CrNi9Ga2 (space group P4/mmm); r2SCAN (remark: metallic, and in good metals electrons carry most of the heat); K/G 2.13; longitudinal sound velocity 6.03 km/s; transverse acoustic velocity 3.24 km/s; mean sound speed 3.62 km/s; T$_D$ 485 K; minimum lattice thermal conductivity 1.4 W/m-K